Formula; Symmetry; Method; Lowest ω_opt(Γ) (< 0 if imaginary) [cm⁻¹]
orthorhombic ordered Mg0.6Zn0.4; Immm; GGA-PBEsol; 79.30
InGeTe2; R-3m; PET-OMat-S (machine-learned potential); 52.03